{"formula": "Ag2GaAlSe4", "sg": "I-4, tetragonal", "case": "p-type transport", "xc": "r2SCAN + SOC", "maximum PF/τ at 300 K [×10¹⁰ W/(m K² s)]": 16, "maximum PF/τ at 600 K [×10¹⁰ W/(m K² s)]": 35, "maximum PF/τ at 900 K [×10¹⁰ W/(m K² s)]": 47}